r2SCAN meta-GGA gives Nb$_{2}$TaSb [#131] an intensity reflection coefficient at 450 nm of 56 %, an intensity reflection coefficient at 550 nm of 56 %, an intensity reflection coefficient at 633 nm of 54 % and an intensity reflection coefficient at 650 nm of 55 %.
r2SCAN meta-GGA gives Ba3Rh2Sn4 [C2/m] an intensity reflection coefficient at 450 nm of 41 %, an intensity reflection coefficient at 550 nm of 44 %, an intensity reflection coefficient at 633 nm of 45 % and an intensity reflection coefficient at 650 nm of 45 %.
r2SCAN meta-GGA predicts that Cu$_{3}$IrZr$_{4}$ [#166] has an intensity reflection coefficient at 450 nm of 42 %, an intensity reflection coefficient at 550 nm of 50 %, an intensity reflection coefficient at 633 nm of 60 % and an intensity reflection coefficient at 650 nm of 61 %.
r2SCAN meta-GGA gives Rh$_{4}$MgSr [#216] an intensity reflection coefficient at 450 nm of 58 %, an intensity reflection coefficient at 550 nm of 67 %, an intensity reflection coefficient at 633 nm of 74 % and an intensity reflection coefficient at 650 nm of 76 %.